compound  space group  functional  result
Sn5F12  P21/c  DFT (r2SCAN)  electron mass (along b) 1.0 m_e; electron mass (along c) 1.2 m_e; electron mass (normal to the bc plane) 12 m_e
SrCrO4  I41/a  DFT (r2SCAN)  electron mass (in the ab plane) 2.3 m_e; electron mass (along c) 5.1 m_e
ULa2K2Se6  C2/m  r2SCAN+rVV10  electron mass (at 9° from a) 31 m_e
MnAlCl6  C2  r2SCAN+U+rVV10  electron mass (normal to the bc plane) 2.0 m_e; electron mass (along b) 3.6 m_e; electron mass (along c) 3.7 m_e
K2SrThS4  P2/m  r2SCAN+rVV10  electron mass (along b) 0.59 m_e; electron mass (along [101]) 0.66 m_e; electron mass (at 3° from [10−1]) 2.9 m_e
V4NaO10  P-1  r2SCAN+U  electron mass (at 5° from [110]) 7.0 m_e; electron mass (at 5° from [1−10]) 27 m_e
CsPO2F2 (cesium difluorophosphate)  Pnma  DFT (r2SCAN)  electron mass (along a) 0.50 m_e; electron mass (along c) 0.53 m_e; electron mass (along b) 0.56 m_e
SnBaNa2O4  I-42m  DFT (r2SCAN)  electron mass (in the ab plane) 0.44 m_e; electron mass (along c) 0.38 m_e
Mg2BaRb3Cl9  P-3m1  r2SCAN+rVV10  electron mass (in the ab plane) 0.55 m_e; electron mass (along c) 0.50 m_e
Ti8K3O17  Cm  r2SCAN+U  electron mass (along b) 1.1 m_e
Mn5SrCl12  C2/m  r2SCAN+U+rVV10  electron mass (along b) 1.4 m_e; electron mass (along a) 1.4 m_e
LiRbSe  P4/nmm  r2SCAN+rVV10  electron mass (in the ab plane) 0.31 m_e; electron mass (along c) 0.26 m_e
AuSr3LiO6  R-3c  DFT (r2SCAN)  electron mass (in the ab plane) 4.1 m_e; electron mass (along c) 5.2 m_e
SrBi2O7B2  P63/m  r2SCAN+rVV10  electron mass (in the ab plane) 2.6 m_e; electron mass (along c) 2.1 m_e
Tl2Sc2SnS6  C2/m  r2SCAN+rVV10  electron mass (at 4° from a) 0.46 m_e; electron mass (along b) 0.47 m_e; electron mass (at 4° from the normal to the ab plane) 2.8 m_e
YbPbBr4  P2/m  r2SCAN+rVV10  electron mass (along b) 0.47 m_e; electron mass (along c) 0.78 m_e; electron mass (along a) 7.2 m_e
Cr2CoSeS3  Imm2  DFT (r2SCAN)  electron mass (along a) 2.4 m_e; electron mass (along b) 2.5 m_e; electron mass (along c) 2.8 m_e
K2ZrH6  Ama2  DFT (r2SCAN)  electron mass (along a) 1.6 m_e; electron mass (along b) 1.7 m_e; electron mass (along c) 2.4 m_e
SrRb2P2O7  C2/c  DFT (r2SCAN)  electron mass (at 14° from the normal to the ab plane) 0.46 m_e; electron mass (at 14° from a) 0.50 m_e; electron mass (along b) 0.51 m_e
Tl2TcCl2F4  C2/m  DFT (r2SCAN)  electron mass (at 9° from [10−1]) 12 m_e; electron mass (along b) 17 m_e
Mg2GeSe4  I-42m  r2SCAN+rVV10  electron mass (in the ab plane) 0.88 m_e; electron mass (along c) 0.66 m_e
C11H11N3O2  Cc  r2SCAN+rVV10  electron mass (along b) 4.0 m_e; electron mass (along c) 5.0 m_e
CsGaGeSe3  Cmcm  r2SCAN+rVV10  electron mass (along c) 0.076 m_e; electron mass (along a) 0.34 m_e; electron mass (along b) 8.8 m_e
ZnNaHP2O7  P-1  DFT (r2SCAN)  electron mass (at 24° from [11−1]) 0.46 m_e; electron mass (at 25° from [1−1−1]) 0.48 m_e; electron mass (at 14° from [1−11]) 0.54 m_e